Simulation summary

* BaNpCl6 (R-3): r2SCAN+U magnetization 0.13 T